Calculated properties

compound; symmetry; theory; result
Cs2NaLiSe2; P-4m2; PET-OMat-S+D3(BJ) (machine-learned potential); "conventional cell volume 183.7 Å³; number of formula units Z 1"
Sr3Si2As4; C2/c; r2SCAN; cell volume (36 atoms) 976.3 Å³
α-bismuth tetratitanate; -; r2SCAN+U+rVV10; "volume of the unit cell (Z = 4) 829.6 Å³; volume per atom 12.20 Å³"
orthorhombic GaFeMn₄; Cmmm; r2SCAN; "unit cell volume 163.9 Å³; number of formula units Z 2; volume per atom 13.66 Å³"
orthorhombic Zn₁₀Fe₃; Fmm2; r2SCAN; "volume of the conventional unit cell 1416 Å³; number of formula units Z 8"
triclinic Sn₂SiO₄; P-1; r2SCAN+rVV10; "volume of the conventional unit cell 436.0 Å³; number of formula units Z 4"
monoclinic KSb; P2₁/c; r2SCAN; unit cell volume (Z = 8) 617.3 Å³
PtCuAl; F-43m; PBEsol; "unit cell volume (12 atoms) 194.7 Å³; volume per atom 16.22 Å³"
monoclinic HgCd₅S₃Se₃; Cm; Stillinger-Weber (force field); "unit cell volume (Z = 2) 630.6 Å³; volume per atom 26.27 Å³"
rhombohedral Pb₂Si₃C₂Ge₃; R3m; PBE; "unit cell volume (hexagonal axes) 607.2 Å³; number of formula units Z 3; volume per atom 20.24 Å³"
monoclinic ZnPb₂O₂BrCl; Cm; vdW-DF3-opt2; cell volume V (Z = 2) 291.2 Å³
orthorhombic Ir₃La₂Ge₅; Ibam; r2SCAN; "volume of the conventional unit cell 758.8 Å³; number of atoms in the cell 40"